Calculated properties

DFT (PBEsol) gives PdLaSb2 (space group P4/nmm, No. 129) a unit cell volume (8 atoms) of 198.4 Å³.
DFT (r2SCAN) gives ε-VO5P (space group Cc, No. 9) a conventional cell volume (Z = 4) of 326.8 Å³.
MS-B86bl gives PdNiCaSi2 (space group I-4m2, No. 119) a unit-cell volume (10 atoms) of 164.7 Å³.
HSE06+D3 gives In2S2BrI (space group Cm, No. 8) a cell volume V of 379.5 Å³ and a number of atoms in the cell of 12.
DFT (r2SCAN) predicts that Bi3Y5 (space group Pnma, No. 62) has a unit cell volume (32 atoms) of 949.1 Å³.
DFT (r2SCAN) predicts that Ru4AcP12 (space group Im-3, No. 204) has a volume of the unit cell (34 atoms) of 534.8 Å³ and a volume per atom of 15.73 Å³.
r2SCAN+rVV10 predicts that Hf2GeS6 (space group P-3m1, No. 164) has a cell volume V of 193.0 Å³, a number of atoms in the cell of 9 and a volume per atom of 21.44 Å³.
DFT (PBEsol) predicts that SnAgTi (space group F-43m, No. 216) (remark: not the ground state) has a volume of the conventional unit cell of 247.4 Å³ and a number of atoms in the cell of 12.